Computed values

1. K2ScSi4O10F [I4/m]: DFT (r2SCAN) me* (DOS) 0.54 m_0, Nc at room temperature 9.9e+18 per cm³, CB1–CB2 separation 0.39 eV, hole eff. mass 3.8 m_0, hole density-of-states effective mass 4.8 m_0, NV (300 K) 2.6e+20 per cm³
2. RbCdPdBr6 [C2]: r²SCAN+rVV10 me* (DOS) 10 m_0, Nc at room temperature 8.3e+20 per cm³, energy offset of the next same-spin conduction band 0.02 eV, hole eff. mass 27 m_0, hole density-of-states effective mass 10 m_0, NV (300 K) 8e+20 per cm³
3. Ba2BiAlSe5 [Cmc2_1]: r²SCAN+rVV10 me* (DOS) 1.2 m_0, Nc at room temperature 3.4e+19 per cm³, CB1–CB2 separation 0.00 eV, hole eff. mass 1.2 m_0, hole density-of-states effective mass 1.9 m_0, NV (300 K) 6.5e+19 per cm³
4. Cs3Y2PuSe6 [C2/m]: r²SCAN+rVV10 me* (DOS) 6.7 m_0, Nc at room temperature 4.3e+20 per cm³, energy offset of the next same-spin conduction band 0.06 eV, energy of the opposite-spin conduction band minimum above the CBM 0.44 eV, hole eff. mass 45 m_0, hole density-of-states effective mass 13 m_0
5. Tl3BiSc2Te6 [C2/m]: r²SCAN+rVV10 me* (DOS) 0.67 m_0, Nc at room temperature 1.4e+19 per cm³, CB1–CB2 separation 0.28 eV, hole eff. mass 0.23 m_0, hole density-of-states effective mass 0.24 m_0, NV (300 K) 2.9e+18 per cm³
6. K5PuO6 [C2/m]: DFT (r2SCAN) me* (DOS) 17 m_0, Nc at room temperature 1.8e+21 per cm³, energy offset of the next same-spin conduction band 0.00 eV, energy of the opposite-spin conduction band minimum above the CBM 0.16 eV, hole eff. mass 11 m_0, hole density-of-states effective mass 9.3 m_0
7. K2UTcO6 [Fm-3m]: DFT (r2SCAN) me* (DOS) 46 m_0, Nc at room temperature 7.9e+21 per cm³, energy offset of the next same-spin conduction band 0.00 eV, hole eff. mass 0.98 m_0, hole density-of-states effective mass 2.2 m_0, NV (300 K) 8e+19 per cm³
8. TlCuMnCl6 [C2]: r²SCAN+U+rVV10 me* (DOS) 3.1 m_0, Nc at room temperature 1.4e+20 per cm³, energy offset of the next same-spin conduction band 4.40 eV, energy of the opposite-spin conduction band minimum above the CBM 0.41 eV, hole eff. mass 1.2 m_0, hole density-of-states effective mass 1.6 m_0
9. SrAlVO5 [C2/c]: DFT (r2SCAN) me* (DOS) 2.8 m_0, Nc at room temperature 1.2e+20 per cm³, CB1–CB2 separation 0.21 eV, hole eff. mass 14 m_0, hole density-of-states effective mass 22 m_0, NV (300 K) 2.5e+21 per cm³
10. InTaO4 (indium orthotantalate) [I4_1md]: DFT (r2SCAN) me* (DOS) 0.83 m_0, Nc at room temperature 1.9e+19 per cm³, CB1–CB2 separation 0.62 eV, hole eff. mass 2.2 m_0, hole density-of-states effective mass 2.1 m_0, NV (300 K) 7.9e+19 per cm³
11. NdPm2SmN4 [P2/m]: DFT (r2SCAN) me* (DOS) 0.40 m_0, Nc at room temperature 6.3e+18 per cm³, CB1–CB2 separation 0.00 eV, hole eff. mass 0.48 m_0, hole density-of-states effective mass 1.1 m_0, NV (300 K) 3.1e+19 per cm³
12. Sr3CaO4 [Pm-3m]: DFT (r2SCAN) me* (DOS) 1.3 m_0, Nc at room temperature 3.5e+19 per cm³, CB1–CB2 separation 0.00 eV, hole eff. mass 1.4 m_0, hole density-of-states effective mass 4.6 m_0, NV (300 K) 2.5e+20 per cm³